First-principles data

- orthorhombic ordered In0.2Al0.8Sb [No. 44], +1.5% (001) biaxial strain: DFT (PBEsol) lowest optical phonon at the zone centre (negative if imaginary) 42.52 cm⁻¹
- trigonal ordered Cs0.5K2.5Sb [No. 156]: DFT (LDA) lowest optical phonon at the zone centre (negative if imaginary) 35.67 cm⁻¹
- tetragonal ordered Mg0.5Zn0.5SnAs2 [No. 82], +2% (100) biaxial strain: PET-OMat-S (machine-learned potential) lowest optical phonon at the zone centre (negative if imaginary) 60.10 cm⁻¹
- LaBr2I [R-3m]: rVV10 lowest optical phonon at the zone centre (negative if imaginary) 36.55 cm⁻¹
- rhombohedral BeCd2ZnSe4 [No. 160], lattice fixed to that of BeCd2ZnS4: DFT (PBEsol) lowest optical phonon at the zone centre (negative if imaginary) -25.10 cm⁻¹
- tetragonal ZnAg5 [No. 123]: DFT (PBEsol) lowest optical phonon at the zone centre (negative if imaginary) 61.36 cm⁻¹, resistivity from phonons at 300 K (in the basal plane) 3.111 μΩ cm, resistivity from phonons at 300 K (along c) 2.997 μΩ cm, electron-phonon coupling constant λ 0.194, electrons' mean free path at 300 K 31.36 nm
- epsilon-tantalum mononitride [No. 189], pressurized to 2 GPa: DFT (r2SCAN) lowest optical phonon at the zone centre (negative if imaginary) 150.2 cm⁻¹
- tetragonal ZrNi2P2 [No. 139], -0.5% (100) biaxial strain: hybrid DFT (HSE06) lowest optical phonon at the zone centre (negative if imaginary) 158.4 cm⁻¹
- tetragonal Hg8Ge [No. 139]: DFT (PBEsol) lowest optical phonon at the zone centre (negative if imaginary) -39.29 cm⁻¹
- orthorhombic LiO2Cl [No. 63], pressurized to 1 GPa: rVV10 lowest optical phonon at the zone centre (negative if imaginary) 52.84 cm⁻¹
- Y4C2SbP [P-6m2]: DFT (PBEsol) lowest optical phonon at the zone centre (negative if imaginary) 66.25 cm⁻¹
- tetragonal BeCdO2 [No. 122], pressurized to 6 GPa: DFT (PBEsol) lowest optical phonon at the zone centre (negative if imaginary) 120.2 cm⁻¹, mean lattice thermal conductivity at 300 K 8.963 W/(m K), lattice thermal conductivity across the c axis at 300 K 9.255 W/(m K), lattice thermal conductivity along the c axis at 300 K 8.379 W/(m K), mean lattice thermal conductivity at 300 K with a single isotope of each element 9.206 W/(m K)
- cubic SnPtGe [No. 216]: PET-OMat-S (machine-learned potential) lowest optical phonon at the zone centre (negative if imaginary) 124.5 cm⁻¹
- LiTiIrSn [F-43m], on the lattice of LiHfIrSn: DFT (PBEsol) lowest optical phonon at the zone centre (negative if imaginary) 144.4 cm⁻¹, mean electronic relative permittivity 20.70, long-wavelength refractive index (mean over directions) 4.550, birefringence (extraordinary less ordinary index) 0.000
- tetragonal BaPdGa [No. 129]: MACE-MPA-0 (machine-learned potential) lowest optical phonon at the zone centre (negative if imaginary) 40.54 cm⁻¹
- trigonal MgIr2Sn2 [No. 164], -1.5% (11-20) biaxial strain: DFT (r2SCAN) lowest optical phonon at the zone centre (negative if imaginary) 75.11 cm⁻¹
- MgCdZn2Te4 [I-42m]: DFT (PBEsol) lowest optical phonon at the zone centre (negative if imaginary) 45.07 cm⁻¹
- rhombohedral NaNbS3 [No. 148]: DFT (PBEsol) lowest optical phonon at the zone centre (negative if imaginary) 59.93 cm⁻¹, mean electronic relative permittivity 9.207, long-wavelength refractive index (mean over directions) 3.034
- Zr2CAs [P63/mmc]: DFT (PBEsol) lowest optical phonon at the zone centre (negative if imaginary) 100.8 cm⁻¹, resistivity from phonons at 300 K (in the basal plane) 56.62 μΩ cm, resistivity from phonons at 300 K (along c) 59.45 μΩ cm, electron-phonon coupling constant λ 1.044, electrons' mean free path at 300 K 2.417 nm
- monoclinic AgBrCl [No. 11], +1% uniaxial strain parallel to [010]: rVV10 lowest optical phonon at the zone centre (negative if imaginary) 29.98 cm⁻¹
- Ba3Sn2O7 [Cmmm]: rigid-ion Morse (force field) lowest optical phonon at the zone centre (negative if imaginary) 34.16 cm⁻¹
- tetragonal Ta2W2Mo [No. 107]: PET-OMAD-S (machine-learned potential) lowest optical phonon at the zone centre (negative if imaginary) 91.54 cm⁻¹
- trigonal In4Al2AsSb5 [No. 156]: PET-MAD-S 1.6 (machine-learned potential) lowest optical phonon at the zone centre (negative if imaginary) 24.44 cm⁻¹
- tetragonal LiLa2CuO2S2 [No. 115], -0.8% (100) biaxial strain: DFT (PBEsol) lowest optical phonon at the zone centre (negative if imaginary) 76.38 cm⁻¹, mean electronic relative permittivity 6.589, long-wavelength refractive index (mean over directions) 2.567
- ZrSnSe2Te2 [P2/m]: DFT (LDA) lowest optical phonon at the zone centre (negative if imaginary) 31.96 cm⁻¹
- cubic NiGaSn [No. 216]: DFT (PBEsol) lowest optical phonon at the zone centre (negative if imaginary) 152.2 cm⁻¹, electron-phonon coupling constant λ 0.337, electrons' mean free path at 300 K 14.12 nm
- cubic Cs2NaMoF6 [No. 225]: DFT (r2SCAN) lowest optical phonon at the zone centre (negative if imaginary) 75.75 cm⁻¹
- rhombohedral Hf4Mo [No. 166]: MACE-MPA-0 (machine-learned potential) lowest optical phonon at the zone centre (negative if imaginary) 73.01 cm⁻¹
- vacancy-ordered double perovskite cesium hafnium bromide [No. 225]: DFT (PBEsol) lowest optical phonon at the zone centre (negative if imaginary) 29.18 cm⁻¹, mean electronic relative permittivity 3.526, long-wavelength refractive index (mean over directions) 1.878, birefringence (extraordinary less ordinary index) 0.000
- BaSrPdAg [Amm2], -2% biaxial strain in the (001) plane: DFT (r2SCAN) lowest optical phonon at the zone centre (negative if imaginary) 63.44 cm⁻¹
- monoclinic TlHI2 [No. 15]: r²SCAN+rVV10 lowest optical phonon at the zone centre (negative if imaginary) -30.57 cm⁻¹
- GaAl3P2Sb2 [R3m]: PET-MAD-S 1.6 (machine-learned potential) lowest optical phonon at the zone centre (negative if imaginary) 45.06 cm⁻¹